Computed values

According to r2SCAN, tetragonal La2NiIr3Sn4 intermetallic (space group P-4m2, tetragonal) has a mean Bader charge on lanthanum atoms of 1.63 e, a mean Bader charge on nickel atoms of -0.28 e, a mean Bader charge on iridium atoms of -1.48 e and a mean Bader charge on tin atoms of 0.36 e.

At the r2SCAN level, tetragonal nickel hafnium nitride NiHf2N2 (space group I4/mmm, tetragonal) shows a λ_dip (reflectance) of 480 nm and a reflectivity at the dip of 27 %.

At the r2SCAN level, orthorhombic nickel zinc phosphide Ni2ZnP (space group Pnma, orthorhombic) shows a CIE L* of 74, a CIE 1976 a* coordinate of 1, a yellowness (b*) of 4 and a C* of 4.

At the r2SCAN+rVV10 level, tetragonal barium gold phosphide Ba8AuP5 (space group I-4, tetragonal) shows a 5p orbital population per Ba atom (occupied states) of 6.0, an occupied Ba 5p band center relative to the valence band maximum of -12.95 eV, a 5d orbital population per Au atom (occupied states) of 9.9, an occupied Au 5d band center relative to the valence band maximum of -4.09 eV, a 3p orbital population per P atom (occupied states) of 4.9 and an occupied P 3p band center relative to the valence band maximum of -0.72 eV.